Simulation summary

According to r2SCAN, tetragonal Al5Co4Mn [P4/mmm, #123] has an average self-force constant of Mn of 159 N/m, an average self-force constant of Co of 191 N/m and an average self-force constant of Al of 176 N/m.

According to r2SCAN, cubic InRhTm4 [F-43m, #216] has an average self-force constant of Tm of 90 N/m, an average self-force constant of Rh of 84 N/m and an average self-force constant of In of 78 N/m.

At the r²SCAN+U level, monoclinic VYO3 [C2/c, #15] shows an average self-force constant of Y of 204 N/m, an average self-force constant of V of 329 N/m and an average self-force constant of O of 185 N/m.